We ran GFN1-xTB (tight binding) on trigonal ordered In0.5Ga0.5N [P3m1, No. 156] and found that its unit-cell volume is 59.91 Å³, its number of atoms in the cell is 4 and its volume per atom is 14.98 Å³. We ran r²SCAN+rVV10 on MgZn2Te3 [Cc] and found that its unit cell volume (24 atoms) is 715.7 Å³. We ran MACE-MPA-0 (machine-learned potential) on cubic Al2Ru [Fm-3m, No. 225] and found that its volume of the unit cell is 202.7 Å³ and its number of formula units Z is 4. When monoclinic Rh4NiPtAl6 [C2/m, No. 12] is calculated with SOGGA11, the unit cell volume is 325.5 Å³ and the number of formula units Z is 2. When tetragonal CdGa3 [P4/mmm, No. 123] is calculated with r²SCAN (remark: doubtful), the conventional cell volume is 76.57 Å³ and the number of atoms in the cell is 4. When cubic Ba2NaIn [Fm-3m, No. 225] is calculated with r²SCAN, the unit cell volume (16 atoms) is 671.1 Å³. When Cu2B2Se3S [Pmn21] is calculated with HSEsol, the volume of the conventional unit cell (16 atoms) is 254.1 Å³. We ran GGA-PBEsol on orthorhombic CSi7 [Pmm2, No. 25] and found that its conventional cell volume (8 atoms) is 136.9 Å³. We ran rev-vdW-DF2 on orthorhombic Al2B4N3P3 [Amm2, No. 38] and found that its cell volume is 333.6 Å³, its number of atoms in the cell is 24 and its volume per atom is 13.90 Å³. When delta-WN is calculated with r²SCAN, the unit-cell volume is 20.36 Å³ and the number of atoms in the cell is 2. When monoclinic La6PdIn3 [P21/m, No. 11] is calculated with r²SCAN, the unit cell volume (20 atoms) is 611.8 Å³. We ran rev-vdW-DF2 on Y3Ge2C12 [P-3m1] and found that its volume of the conventional unit cell (17 atoms) is 222.5 Å³. When triclinic C3H3N7S3 [P-1, No. 2] is calculated with r²SCAN+rVV10, the cell volume V (32 atoms) is 426.2 Å³. We ran GGA-PBEsol on trigonal TiSiC2 [P3m1, No. 156] and found that its unit cell volume (4 atoms) is 45.89 Å³. We ran r²SCAN on hexagonal BaIr3Ge2 [P6/mmm, No. 191] and found that its unit cell volume is 110.4 Å³ and its number of atoms in the cell is 6. When cubic Na3Sn [Fm-3m, No. 225] is calculated with r²SCAN, the unit cell volume is 441.8 Å³ and the number of atoms in the cell is 16. We ran r²SCAN on cubic RhCu2Al [F-43m, No. 216] and found that its unit cell volume is 201.5 Å³ and its number of atoms in the cell is 16. We ran r²SCAN+rVV10 on hexagonal Zn3CoTe5 [P63/mmc, No. 194] and found that its volume of the conventional unit cell (Z = 2) is 474.8 Å³. When monoclinic HfTeS4 [C2/m, No. 12] is calculated with rev-vdW-DF2, the volume of the unit cell is 281.3 Å³ and the number of atoms in the cell is 12. We ran r²SCAN on tetragonal Mg2CdAs2 [I41/acd, No. 142] and found that its unit-cell volume is 3894 Å³ and its number of atoms in the cell is 160. We ran r²SCAN+rVV10 on rhombohedral LiC3O3N3H3Cl [R3m, No. 160] and found that its unit cell volume (hexagonal axes) is 472.5 Å³, its number of formula units Z is 3 and its volume per atom is 11.25 Å³. We ran WC on rhombohedral NaScSeTe [R3m, No. 160] and found that its unit cell volume (hexagonal axes) is 302.3 Å³, its number of formula units Z is 3 and its volume per atom is 25.19 Å³. When monoclinic NaTl5Cl6 [C2/m, No. 12] is calculated with r²SCAN+rVV10, the unit-cell volume is 720.5 Å³, the number of formula units Z is 2 and the volume per atom is 30.02 Å³. We ran LDA on rhombohedral Cs2HF [R-3m, No. 166] and found that its cell volume V (hexagonal axes, 12 atoms) is 325.1 Å³ and its volume per atom is 27.09 Å³.